At the r²SCAN level, Bi2Cu5B4O14 [P-1] shows a shear modulus of 32.8 GPa, a Young's modulus of 84.0 GPa, a Poisson ratio of 0.28, a density of 5.58 g/cm³, a hydrostatic bulk modulus of 54.2 GPa and a universal anisotropy index of 3.4. At the r²SCAN level, strontium copper arsenide (SrCuAs) [P6_3/mmc] shows an energy above hull of 0.0 meV/atom, a cohesive energy of 3.80 eV/atom and a density of 5.61 g/cm³. At the HSE06 level, Co2GeO3 [P-1] shows a calculated least direct gap of 2.69 eV. At the r2SCAN+rVV10 level, yttrium sesquitelluride [C2/c] shows a distance to the next valence band of 0.00 eV. At the r²SCAN level, titanium tin oxide (TiSn3O8) [Immm] shows an electronic permittivity of 4.66, an ionic permittivity of 15.3, a refractive index of 2.16, a birefringence of 0.169, a reflectance below the gap of 0.135 and an electronic polarisability of 18.4 Å³ per formula unit. At the HSE06 level, copper nickel aluminum fluoride (CuNiAlF6) [P-31c] shows a calculated least direct gap of 3.05 eV. At the HSE06+SOC level, lithium germanide (Li7Ge2) [Cmmm] shows a undoped conductivity over relaxation time (c, 300 K) of 290 ×10¹⁸ per Ω m s, a undoped conductivity over relaxation time (c, 600 K) of 290 ×10¹⁸ per Ω m s and a undoped conductivity over relaxation time (c, 900 K) of 290 ×10¹⁸ per Ω m s. At the r2SCAN+rVV10 shifted to the HSE06 gap level, Fr3K(TeO3)2 [P-3m1] shows a refractive index at 589 nm (across c) of 1.84 and a refractive index at 589 nm (along c) of 1.76. According to r²SCAN, Ca2CoPt4Ge3 [P-4m2] has a magnetic moment of 0.00 μB/atom. According to r2SCAN+U, cesium nickel gallium oxide (Cs2NiGaO4) [I-4] has a magnetic moment of 0.00 μB/atom. According to r2SCAN+rVV10, the (0001) surface plane of manganese zirconium iodide (MnZrI6) [P-31c] has a surface ionization energy of 6.17 eV. According to r²SCAN, neptunium silicide (Np3Si2) [P4/mbm] has a plasma frequency of 2.59 eV, a rms Fermi velocity of 2.79 ×10⁵ m/s, a resistivity times mean free path of 23.8 ×10⁻¹⁶ Ω m², a lowest plasma frequency of 2.21 eV, a highest plasma frequency of 3.23 eV and a resistivity times mean free path along best axis of 18.8 ×10⁻¹⁶ Ω m². According to r2SCAN+rVV10, Sn6AsTe3Se2 [C2/m] has a states at the Fermi level per eV per atom of its element (Sn 5s) of 0.15, a states at the Fermi level per eV per atom of its element (Sn 5p) of 0.14, a states at the Fermi level per eV per atom of its element (As 4s) of 0.021, a states at the Fermi level per eV per atom of its element (As 4p) of 0.50, a states at the Fermi level per eV per atom of its element (Te 5s) of 0.018 and a states at the Fermi level per eV per atom of its element (Te 5p) of 0.29. According to HSEsol, SbTlF6 [R-3] has an electron effective mass of 0.93 m_e. At the r²SCAN level, the neutral boron vacancy (V_B) (site 1 of 2) in In2B2PAs3 [Cm] (supercell size: 32 atoms) shows a mean outward shift of the defect site's first shell of neighbours of -0.235 Å and a largest shift of a host atom of 1.742 Å. At the r2SCAN on a learned potential's paths level, scandium diffusing interstitially in scandium monotelluride [P6_3/mmc] (path: the easiest) shows a migration barrier of 0.79 eV. According to r²SCAN, CuHg2InS4 [I-4] has a magnetic moment of 0.00 μB/atom. At the HSE06+SOC level, RuGa3 intermetallic [P4_2/mnm] shows a undoped Seebeck coefficient (a, 600 K) of 349 μV/K, a undoped Seebeck coefficient (a, 900 K) of 298 μV/K, a undoped Seebeck coefficient (c, 600 K) of 368 μV/K and a undoped Seebeck coefficient (c, 900 K) of 300 μV/K. At the HISS level, a gadolinium-on-lead substitution (Gd_Pb) in rock-salt lead(II) selenide [Fm-3m] (1 in every 16 substituted) (remark: doubtful) shows a largest spin moment on one atom of 7.046 μB. At the r²SCAN level, LaMgRh4 intermetallic [F-43m] shows a mean Bader basin volume (La) of 19.6 Å³, a mean Bader basin volume (Mg) of 6.5 Å³ and a mean Bader basin volume (Rh) of 19.8 Å³. At the HISS level, dititanium nitride [R-3m] (in the unit cell of Mo2N) shows a lowest optical phonon at the zone centre (negative if imaginary) of 166.6 cm⁻¹. At the HSE06+BSE level, boron monoselenide [Fmm2] shows a binding energy of the lowest direct exciton of 0.277 eV, an energy of the lowest bright exciton of 3.550 eV, an onset of strong absorption (10 per μm) of 3.431 eV, a reflectance at 589 nm of 22.79 % and a refractive index at 589 nm of 2.827. According to r²SCAN, a random alloy of Nb0.5Au0.5 [Im-3m] (remark: The cell didn't keep the structure that is given, since its atoms lie 0.33 Å (rms) from their sites and it was strained by 9%, so its values are those of a distorted form) has a volume of 17.7 Å³/atom. According to r²SCAN, ScCu4Si2 [R-3m] has a nearest neighbours (Cu–Si) of 2.32 Å and a nearest neighbours (Sc–Si) of 2.87 Å.